{"formula": "monoclinic Sc2NiP", "sg": "P21/m", "xc": "DFT-r2SCAN", "logarithmic derivative of the magnetic moment with respect to volume": 2.29, "bulk modulus of elasticity [GPa]": 112}
{"formula": "V6FeGa", "sg": "Pm-3", "xc": "DFT-r2SCAN", "logarithmic derivative of the magnetic moment with respect to volume": 4.67, "bulk modulus of elasticity [GPa]": 174}